| Compound | Symmetry | System | Theory | Remark | Result |
|---|---|---|---|---|---|
| γ-TeO2 | - | - | DFT-r2SCAN | - | hole mass (harmonic mean over directions) 3.532 m_e; median energy of the optical transitions 6.871 eV |
| hexagonal Mg2Sn3O8 | P63mc | - | evGW0 | - | computed band gap 5.0 eV |
| Hf4Zr3Ti | Pmm2 | - | DFT-r2SCAN | - | width of hyperbolic range 0.00 eV; mean interband ε2 from 800 to 2500 nm 41 |
| tetragonal ZrIr2Pt | P4/mmm | - | DFT-HSE06 | - | density of states within about 0.2 eV of the Fermi level 0.307 states/eV per atom; mean Fermi velocity 7.610 10⁵ m/s; shear modulus (Hill average) 179.2 GPa; Young's modulus (Hill average) 445.0 GPa; elastic constant C11 479.5 GPa; elastic constant C12 175.7 GPa |
| monoclinic Ag4HgGe2S7 | Cc | germanium vacancy, 4a site at x = 0.35, y = 0.33, z = 0.78, growth conditions giving the lowest defect formation energy | r2SCAN with HSE06 band edges | further charges may be stable | formation energy with Fermi level in mid gap 1.48 eV |
| Sr3AuSn3 | C2/m | (010) surface, ending in Sr3AuSn3 over Sr3AuSn3 | DFT-r2SCAN | - | work function 3.3 eV |
| tetragonal SrCuAl3 | I4mm | - | DFT-r2SCAN | - | colour CIELAB (L*) 80; colour CIELAB (a*) -1; colour CIELAB (b*) 5; colour CIELAB (C*) 5 |
| monoclinic BaSn(OH)6 | P21/c | - | DFT-r2SCAN | - | bulk over shear modulus 1.95; longitudinal sound speed 4.24 km/s; transverse sound speed 2.34 km/s; mean sound speed 2.61 km/s; Debye temperature 357 K; minimum lattice thermal conductivity 1.0 W/(m K) |
| PuRh3 | Pm-3m | - | DFT-PBEsol | - | density of states within about 0.2 eV of the Fermi level 4.271 states/eV per atom; mean Fermi velocity 1.009 10⁵ m/s |
| tetragonal Pt9InSb2 | P4/mmm | - | DFT-r2SCAN | - | permittivity at 633 nm (ε1) 22; permittivity at 633 nm (ε2) 39 |
| monoclinic Mg2Au3Ga2 | C2/m | - | DFT-r2SCAN | - | unscreened plasma energy of free electrons 5.78 eV; least unscreened plasma energy over polarisations 3.62 eV; lowest plasmon 11.50 eV; plasmonic quality −ε1/ε2 at 633 nm 0.15; sunlight absorbed by an opaque piece 33 %; daylight through a 10 nm film 20 % |
| Ba2In3Al4Sn | P-4m2 | - | DFT-r2SCAN | - | states at the Fermi level per eV per atom of its element (Ba 5d) 0.19; states at the Fermi level per eV per atom of its element (In 5s) 0.033; states at the Fermi level per eV per atom of its element (In 5p) 0.18; states at the Fermi level per eV per atom of its element (Al 3p) 0.17; states at the Fermi level per eV per atom of its element (Sn 5s) 0.079; states at the Fermi level per eV per atom of its element (Sn 5p) 0.20 |